DFT results

Li3(B2H7)(BH4)2 in P1
functional: r2SCAN meta-GGA
incompressibility: 15 GPa

Hf2N2Se in P-3m1
functional: r2SCAN meta-GGA
incompressibility: 168 GPa

ScCoGa in P-62m
functional: r2SCAN meta-GGA
incompressibility: 108 GPa

Ca6HfS8 in Fm-3m
functional: r2SCAN meta-GGA
incompressibility: 55 GPa

Pb3SbF9 in P4/nmm
functional: r²SCAN+rVV10
incompressibility: 50 GPa

YHSe in P-6m2
functional: r2SCAN meta-GGA
incompressibility: 87 GPa

LaMnRhP2 in I-4m2
functional: r2SCAN meta-GGA
incompressibility: 100 GPa

CaAg6Ga2 in P4/mmm
functional: r2SCAN meta-GGA
incompressibility: 81 GPa

Mn4Co5Ga in P4/mmm
functional: r²SCAN+rVV10
incompressibility: 199 GPa

ordered Tl2Se0.5S0.5 in R-3m
functional: MACE-MPA-0 (machine-learned potential)
incompressibility: 14 GPa

ZnVO3 in Pnma
functional: r²SCAN+U
incompressibility: 212 GPa

CuInTiTe3 in Cmcm
functional: r²SCAN+rVV10
incompressibility: 38 GPa

ordered Cd0.5Hg0.5Se in R3m
functional: Stillinger-Weber (force field)
incompressibility: 53 GPa

CsNa2BiSe4 in I-42m
functional: PET-OMat-S (machine-learned potential)
incompressibility: 15 GPa

SnIrO4 in Cmmm
functional: r2SCAN meta-GGA
incompressibility: 237 GPa

Ba2AgCo3F12 in C2/m
functional: r²SCAN+U
incompressibility: 54 GPa

Zr4TiV3As4 in C2/m
functional: PET-MAD-S 1.6 (machine-learned potential)
incompressibility: 127 GPa

Hf4InGaN2 in P-6m2
functional: r2SCAN meta-GGA
incompressibility: 164 GPa

La2CdAl7 in P4mm
functional: HISS
incompressibility: 73 GPa

ordered Mg0.5Zn0.5Hf0.25Zr1.75 in I4mm
functional: DFT (PBEsol)
incompressibility: 79 GPa

Ca2H2O2ClBr in P3m1
functional: SevenNet-0 (machine-learned potential)
incompressibility: 37 GPa

Ca9O2F14 in P-3
functional: r2SCAN meta-GGA
incompressibility: 81 GPa

BaCuP in I41md
functional: DFT (PBEsol)
incompressibility: 65 GPa

Fe5Hg in Cmmm
functional: MACE-MPA-0 (machine-learned potential)
incompressibility: 161 GPa